When a (11-20)-oriented BaAg2Ga surface in R-3m, no. 166 (thickness t = 4.6 Å) is calculated with DFT-PBEsol, the WF is 3.1 eV.

When K5V3F20 in P-1, no. 2 is calculated with DFT-r2SCAN, the cell volume per atom is 14 Å^3/atom.